{"compound": "CaIrP", "space_group": "I4_1md, tetragonal", "method": "DFT (r2SCAN)", "Re(ε) at 633 nm": -3.0, "imaginary part of the relative permittivity at 633 nm": 14}
{"compound": "YScCu", "space_group": "Pnma", "method": "DFT (r2SCAN)", "Re(ε) at 633 nm": -2.1, "imaginary part of the relative permittivity at 633 nm": 16}
{"compound": "MgMnPt2", "space_group": "P4/mmm, tetragonal", "method": "DFT (r2SCAN)", "Re(ε) at 633 nm": -4.6, "imaginary part of the relative permittivity at 633 nm": 16}
{"compound": "YPdAuZn", "space_group": "R3m, rhombohedral", "method": "DFT (r2SCAN)", "Re(ε) at 633 nm": -7.8, "imaginary part of the relative permittivity at 633 nm": 10}
{"compound": "Co2ZnGa2", "space_group": "P4/mbm", "method": "DFT (r2SCAN)", "Re(ε) at 633 nm": 9.7, "imaginary part of the relative permittivity at 633 nm": 23}
{"compound": "Ca3Rh2Zn9", "space_group": "Immm", "method": "DFT (r2SCAN)", "Re(ε) at 633 nm": -12, "imaginary part of the relative permittivity at 633 nm": 16}
{"compound": "Ru2CrAl", "space_group": "P4/mmm", "method": "DFT (r2SCAN)", "Re(ε) at 633 nm": -0.62, "imaginary part of the relative permittivity at 633 nm": 32}
{"compound": "La3Rh3Ga2", "space_group": "Cmcm, orthorhombic", "method": "DFT (r2SCAN)", "Re(ε) at 633 nm": 0.16, "imaginary part of the relative permittivity at 633 nm": 19}
{"compound": "SrAu2Ga2", "space_group": "P4/nmm, tetragonal", "method": "DFT (r2SCAN)", "Re(ε) at 633 nm": -14, "imaginary part of the relative permittivity at 633 nm": 20}
{"compound": "Ba3Pd4As4", "space_group": "C2/m", "method": "DFT (r2SCAN)", "Re(ε) at 633 nm": 1.5, "imaginary part of the relative permittivity at 633 nm": 7.6}
{"compound": "Ca3Rh2H", "space_group": "C2/c, monoclinic", "method": "DFT (r2SCAN)", "Re(ε) at 633 nm": 5.2, "imaginary part of the relative permittivity at 633 nm": 16}
{"compound": "Pt2NiSi", "space_group": "Fmmm", "method": "DFT (r2SCAN)", "Re(ε) at 633 nm": 0.26, "imaginary part of the relative permittivity at 633 nm": 30}